DFT results

[r²SCAN] NaFeO₃ (R3̄, No. 148): mean atomic volume = 11 Å³/atom
[r²SCAN] CaGa₂Bi (P4/mmm, No. 123): 11 component of the elastic stiffness tensor in Voigt notation = 65.1 GPa, 12 component of the elastic stiffness tensor in Voigt notation = 40.4 GPa, 13 component of the elastic stiffness tensor in Voigt notation = 29.9 GPa, 33 component of the elastic stiffness tensor in Voigt notation = 57.6 GPa, 44 component of the elastic stiffness tensor in Voigt notation = 22.8 GPa, 66 component of the elastic stiffness tensor in Voigt notation = 6.3 GPa